BaWTeO5F2 (P21/c, #14) was studied in r2SCAN meta-GGA, where its electron polaron coupling constant α equals 7.45, its hole Fröhlich coupling constant equals 5.83 and its mean LO phonon frequency ωLO equals 53 meV.
Within r2SCAN meta-GGA, ZnPtTeO6 (P-31c, #163) is found to have an electron polaron coupling constant α of 1.25, an electron polaron binding energy of 60 meV, an effective mass of the electron polaron of 0.50 m_e and a mean LO phonon frequency ωLO of 47 meV.